DFT results

Compound	Symmetry	System	Theory	Remark	Result
Al<sub>4</sub>RhRu<sub>3</sub>	No. 139	-	DFT (r2SCAN)	-	C<sub>11</sub> 393 GPa; C<sub>12</sub> 122 GPa; C<sub>13</sub> 144 GPa; C<sub>33</sub> 372 GPa; C<sub>44</sub> 131 GPa; C<sub>66</sub> 113 GPa
UFrI<sub>6</sub>	No. 5	-	r²SCAN+U	-	energy above the convex hull 53 meV atom⁻¹; calculated density 4.59 g/cm^3
SnCuSm	No. 186	free holes	hybrid DFT (HSE06)	-	maximum S²σ/τ at 300 K 0.23 ×10¹⁰ W/(m K² s); maximum S²σ/τ at 600 K 0.49 ×10¹⁰ W/(m K² s); maximum S²σ/τ at 900 K 1.7 ×10¹⁰ W/(m K² s)
Ni<sub>4</sub>ScP<sub>3</sub>(102) slab	No. 123	-	RPBE	on (102), next to Ni	activation barrier E<sub>a</sub> for dissociating gaseous H<sub>2</sub> on the surface, calculated with the RPBE functional 0.62 eV; E<sub>TS</sub> for H<sub>2</sub> dissociation in RPBE 0.62 eV
Al<sub>2</sub>CoFe<sub>4</sub>	No. 166	-	DFT (r2SCAN)	-	largest atom-resolved magnetic moment 2.69 μ_B; magnetic polarization J 1.50 T; magnitude of the spin polarisation P at the Fermi energy 31 %; magnetic energy difference ΔE = E<sub>other</sub> − E<sub>FM</sub> (lowest-energy other order) 37 meV per magnetic atom
BaCa2Ti2O7	I4/mmm	-	DFT (r2SCAN)	-	B/G ratio 1.68; P-wave velocity V<sub>P</sub> 7.85 km/s; transverse wave speed c<sub>T</sub> 4.53 km/s; average elastic wave velocity v<sub>m</sub> 5.03 km/s; Debye temperature θ<sub>D</sub> 643 K; lower limit of lattice thermal conductivity 1.7 W/mK
BaSi<sub>7</sub>N<sub>10</sub>	No. 7	free holes	r²SCAN with spin–orbit coupling	-	Seebeck coefficient at 300 K and a carrier concentration of 1e+18 cm⁻³ 659 μV K⁻¹; Seebeck coefficient at 300 K and a carrier concentration of 1e+19 cm⁻³ 461 μV K⁻¹; Seebeck coefficient at 300 K and a carrier concentration of 1e+20 cm⁻³ 268 μV K⁻¹; Seebeck coefficient at 300 K and a carrier concentration of 1e+21 cm⁻³ 96 μV K⁻¹
Yb<sub>2</sub>DyPrS<sub>6</sub>	No. 11	-	r²SCAN+rVV10	4f levels left out	calculated energy gap 0.0 eV
MgCu<sub>2</sub>SiTe<sub>3</sub>S	No. 8	-	r²SCAN+rVV10 shifted to the HSE06 gap	-	static index of refraction (electronic only) 2.84; ion-clamped dielectric constant 8.06; refractive index n (λ = 589 nm) 3.29; zero-frequency electronic birefringence Δn(0) 0.153; 589 nm birefringence 0.291; photon energy at which the direct absorption coefficient reaches 1 μm⁻¹ 1.89 eV
IrAsTe	No. 198	-	hybrid DFT (HSE06)	-	calculated energy gap 1.5 eV
BaZrS3	Cc	-	r²SCAN+rVV10	has imaginary modes; without LO-TO splitting	top zone-centre optical mode 372 cm^-1
AlSr<sub>3</sub>P<sub>3</sub>	No. 64	vacant aluminum site (Va<sub>Al</sub>), in the growth limit that most favours this defect	r²SCAN+rVV10 with HSE06 band edges	further charges may be stable	E<sub>f</sub>(q = -3, E<sub>F</sub> = E<sub>VBM</sub>) 4.64 eV
Cr<sub>2</sub>SeS<sub>2</sub>	No. 71	-	DFT (r2SCAN)	-	energy above the convex hull 91 meV atom⁻¹; E<sub>coh</sub> 3.97 eV per atom; calculated density 4.32 g/cm^3
PtZr6Cl15	Im-3m, #229	-	r²SCAN+rVV10	-	m(Pt) 0.06 μ_B; m(Zr) 0.09 μ_B
C<sub>6</sub>H<sub>5</sub>F	No. 96	-	r²SCAN+rVV10	-	volume 9 Å³ per atom
trigonal GST-427	-	-	r²SCAN+rVV10	-	minimum Ge–Te interatomic distance 2.96 angstrom; minimum Sb–Te interatomic distance 2.98 angstrom